Simulation summary

Al2BiS4 (P4/nnc, tetragonal) | r2SCAN+rVV10 | net magnetic moment μ 0.00 μB per atom
RbLuS$_2$ (P$\bar{3}$m1) | r2SCAN+rVV10 | net magnetic moment μ 0.00 μB per atom
NiFeO$_3$ (R$\bar{3}$) | r2SCAN+U (remark: the magnetic order is undecided) | net magnetic moment μ 0.40 μB per atom
BaCu$_2$O$_2$ (Fmmm) | HSE06 | net magnetic moment μ 0.00 μB per atom
HfTaCo$_2$H$_6$ (Amm2) | r2SCAN | net magnetic moment μ 0.00 μB per atom
Sr3Au2Te2 (R-3m) | r2SCAN | net magnetic moment μ 0.00 μB per atom
KSnS2 (R-3m) | r2SCAN | net magnetic moment μ 0.00 μB per atom
H2O (Cmcm) | r2SCAN+rVV10 | net magnetic moment μ 0.00 μB per atom